Computed values

Compound  Space group  System  expt.  Theory  Remark  Result
tetragonal CrFe2Rh  #119  -  -  MACE-MPA-0 (machine-learned potential)  -  lowest optical phonon at the zone centre (negative if imaginary) 142.7 cm⁻¹
trigonal Cu8In3Sn  #156  -  -  r²SCAN  -  states at the Fermi level per eV per atom of its element (Cu 3d) 0.062; states at the Fermi level per eV per atom of its element (In 5s) 0.12; states at the Fermi level per eV per atom of its element (In 5p) 0.21; states at the Fermi level per eV per atom of its element (Sn 5s) 0.14; states at the Fermi level per eV per atom of its element (Sn 5p) 0.21
monoclinic VZr5  #12  -  -  PBEsol  without LO-TO splitting  highest zone-center phonon frequency 202 cm-1
B20 RuGe  P213  holes  -  r2SCAN+SOC  The undoped crystal's own electrons and holes change the coefficient by 10 μV/K or more up to 10²⁰ per cm³ at 300 K, up to 10²¹ at 600 K and up to 10²¹ at 900 K, and the second set's often at heavier doping and lower temperature too. Those values, of which some even have their sign reversed, hang on the gap, and on giving electrons and holes the same relaxation time. HSE06 gives these bands a gap of 0.52 eV  Seebeck coefficient at 600 K (doping 1e+18 per cm³) -33 μV/K; Seebeck coefficient at 600 K (doping 1e+19 per cm³) -30 μV/K; Seebeck coefficient at 600 K (doping 1e+20 per cm³) -5 μV/K; Seebeck coefficient at 600 K (doping 1e+21 per cm³) 131 μV/K
CaNi  P63/mmc  -  -  r2SCAN+rVV10  -  magnetisation 0.025 T; spin polarisation at Fermi level 29 %
hexagonal Ga3IrNb2  #194  -  -  r²SCAN  -  computed band gap with spin-orbit coupling 0.00 eV
SrSeO3  P21/m  -  -  r²SCAN  -  energy above hull 0.0 meV/atom; cohesive energy 4.62 eV/atom; density 4.65 g/cm³
rhombohedral KO2Y  #166  -  -  r²SCAN  -  electron density of states mass 1.6 m_e; effective density of conduction states at 300 K 4.9e+19 per cm³; distance to the next conduction band 2.41 eV; hole mass 2.3 m_e; hole density of states mass 5.1 m_e; effective density of valence states at 300 K 2.9e+20 per cm³
1T-vanadium disulfide  -  -  -  PBEsol+DMFT  -  largest lasting moment of a d shell in the paramagnet 0.456 μB; largest instantaneous moment of a d shell 1.843 μB
orthorhombic B2H14N2Ra  #30  -  -  r2SCAN+rVV10  -  mean electron effective mass 0.60 m_e
monoclinic Ag8STe2  #12  -  -  r²SCAN  -  wavelength (dip in reflectance) 630 nm; reflectance (dip in reflectance) 33 %
amorphous Sn67W19Ga14 oxide  -  -  -  r2SCAN+rVV10  a learned potential made the glass  density 6.494 g/cm³; Young's modulus 107.674 GPa; mean coordination of the cations 5.556; mean bond length 2.007 Å; formation energy -1.866 eV/atom
KTl(SH)2  I4/m  -  -  r²SCAN  -  energy above hull 10 meV/atom; cohesive energy 2.85 eV/atom; density 4.05 g/cm³; formation energy with spin-orbit coupling -0.577 eV/atom
rhombohedral Bi3Se4(0001) on top of hexagonal Hf(0001)  -  -  -  r2SCAN+rVV10  -  work of separation 3.11 J/m²; shortest distance across 2.60 Å; contact potential 0.0957 eV
trigonal Mn2O8Zn  #147  -  -  r2SCAN+rVV10  -  elastic constant (C15) 0.3 GPa
orthorhombic CaO3Pt  #63  -  -  AM05  -  isotropic shear modulus 74.1 GPa; isotropic Young's modulus 192 GPa; isotropic Poisson's ratio 0.298; elastic constant C11 356 GPa; elastic constant C12 92.6 GPa; elastic constant C13 62.7 GPa
SrTa2O6  P-31m  (10-11) surface, against: SiC  -  band alignment (HSE06, as a correction to r2SCAN)  about 2.2 eV more on a face of like energy  barrier for electrons from cubic SiC by HSE06 2.10 eV
SrMoON2  P1  -  -  r²SCAN  -  formation energy -1.48 eV/atom
CaPtGa2  Cmcm  (021) surface, ending in Ca over Ga  -  r²SCAN  -  surface energy 1.08 J/m2
tetragonal CdMoTeO6 (cadmium telluromolybdate)  #113  In substituting for Cd (In_Cd), in the growth that favours it most  -  r2SCAN+rVV10 with HSE06 band edges  further charges may be stable  formation energy with Fermi level at valence band top (charge +1) -2.62 eV
cubic zirconium mononitride  -  -  -  r²SCAN  -  vibrational free energy (50 K) 61 meV/atom; vibrational free energy (100 K) 60 meV/atom; vibrational free energy (200 K) 51 meV/atom; vibrational free energy (298 K) 35 meV/atom; vibrational free energy (600 K) -53 meV/atom; vibrational free energy (1000 K) -225 meV/atom
orthorhombic AgSn3Sr2  #69  -  -  r²SCAN  -  field gradient Vzz (Ag) 8.86 ×10²¹ V/m²; field gradient's asymmetry (Ag) 0.02
tetragonal AGS  -  -  electronic permittivity 5.7 (chalcopyrite)  r²SCAN  -  electronic permittivity by r2SCAN 6.26
rhombohedral BaO24P6Sn4  #148  -  -  r²SCAN  -  highest phonon frequency 1264 cm-1; highest longitudinal phonon frequency at gamma 1264 cm-1; mean phonon frequency 494 cm-1; Debye temperature of the mean phonon frequency 947 K; widest phonon gap 313 cm-1; zero point energy 91.8 meV/atom
M6C-type CFe3W3  -  -  -  r²SCAN  -  nearest neighbours (W–C) 2.12 Å; nearest neighbours (Fe–Fe) 2.41 Å
triclinic OsTe4W2  #2  temperature: 300  -  Boltzmann equation in r2SCAN+rVV10  -  mean lattice thermal conductivity at 300 K by the Boltzmann equation in r2SCAN 6.34 W/(m K); lattice thermal conductivity in its worst direction at 300 K by the Boltzmann equation in r2SCAN 5.79 W/(m K); ratio of the best direction's lattice thermal conductivity to the worst's at 300 K by the Boltzmann equation in r2SCAN 1.17; mean width of the phonons, as a share of their frequency, at 300 K by the Boltzmann equation in r2SCAN 0.53 %; share of the lattice thermal conductivity that is tunnelling between modes at 300 K by the Boltzmann equation in r2SCAN 0.85 %
fcc Au(100) on top of cubic LaP(100)  -  -  -  r2SCAN+rVV10  this method failed a lab check: work of separation  work of separation 1.76 J/m²
75R-silicon carbide  -  -  density 3.21 g/cm³ (75R); SiC (phase not stated): cohesive energy 1230 kJ/mol (enthalpy of atomization)  r²SCAN  -  energy above hull 0.0 meV/atom; cohesive energy 6.44 eV/atom; density 3.22 g/cm³
orthorhombic CuEr2S  #63  -  -  r²SCAN  -  phonon-limited resistivity at 300 K along the best direction in r2SCAN, with any correction for spin-orbit coupling 24.24 μΩ cm
monoclinic AlLa3Rh  #12  -  -  r²SCAN  -  elastic constant (C46) 6.9 GPa
cubic Br6Cs2NaNp  #225  -  -  r2SCAN+rVV10 shifted to the HSE06 gap  -  refractive index at long wavelengths 1.71; electronic permittivity 2.92; refractive index at 589 nm 1.74; Abbe number 37; onset of direct absorption at 1 per μm 4.66 eV; computed onset above band gap 0.92 eV
tetragonal AlGaMgSe4  #82  p-type carriers  -  HSE06+SOC  -  Seebeck coefficient at 300 K (doping 1e+18 per cm³) 558 μV/K; Seebeck coefficient at 300 K (doping 1e+19 per cm³) 364 μV/K; Seebeck coefficient at 300 K (doping 1e+20 per cm³) 192 μV/K; Seebeck coefficient at 300 K (doping 1e+21 per cm³) 71 μV/K